First-principles data

Crystal, Symmetry, Theory, Electron MFP for e-ph scattering ℓe-ph(300 K) [nm], Phonon contribution to the electrical resistivity at 300 K [μΩ-cm]
intermetallic Mn3Ni5, #65, "phonons alone in PBEsol, with the spins held in order, at 300 K", 10.0, 14.63
C14 TiZn2, P63/mmc, "phonons alone in PBEsol, with the spins held in order, at 300 K", 5.4, 44.82